Calculated properties

Calculations on intermetallic Cd₃Y₄Fe₂ (space group P2/m) (on the lattice of Mg3Y4Fe2) with PBEsol+DMFT yield a calculated bandgap energy of 0.00 eV. With r²SCAN, we obtain for intermetallic Sc₄RhCu₂Ga (space group R3̄m) a modulus of rigidity (G) of 46.3 GPa, an E-modulus of 121 GPa, a Poisson ratio (ν) of 0.31, a ρ_calc of 5.75 g/cc, an inverse volume compressibility of 104 GPa and a universal anisotropy factor A_U of 0.43. With r2SCAN+rVV10, we obtain for potassium rhodium uranium selenide (KRhUSe₃) (space group Cmcm) a formation enthalpy of -1.20 eV per atom. Calculations on Ca₂LaO₆Sb (space group Pc) with r²SCAN yield a number of 5p electrons per antimony atom in filled states of 1.0, an occupied Sb 5p band center relative to the valence band maximum of -3.84 eV, a number of 2p electrons per oxygen atom in filled states of 5.1 and an occupied O 2p band center relative to the valence band maximum of -1.55 eV. With r²SCAN, we obtain for the (11-20) surface of Fe3Rh4Zn (space group R-3m) (ending in Fe3Rh4Zn over Fe3Rh4Zn) a displacement of surface rhodium atoms away from the middle of the slab of -0.10 Å, a displacement of surface iron atoms away from the middle of the slab of 0.00 Å and a displacement of surface zinc atoms away from the middle of the slab of 0.08 Å. With r2SCAN+rVV10, we obtain for barium gadolinium aluminum selenide (Ba₂GdAlSe₅) (space group P1̄) a Weiss constant θ of -2.7 K. Calculations on C7H5ClN2O3 (space group P21/c) with HSE yield a calculated direct band gap of 3.55 eV and a calculated band gap with SOC of 3.55 eV. Calculations on magnesium tin oxide (Mg₃Sn₂O₇) (space group Cmc2₁) with HSE yield a calculated bandgap energy of 4.24 eV.